| formula | symmetry | system | method | surface energy [J/m2] |
|---|---|---|---|---|
| (201̄) ZnSn₂Sb₂ surface | C2/m, no. 12 | - | r2SCAN+rVV10 | 0.54 |
| (001) YCuS₂ surface | P2₁2₁2₁, no. 19 | outermost layer S, subsurface YCu | DFT-r2SCAN | 0.61 |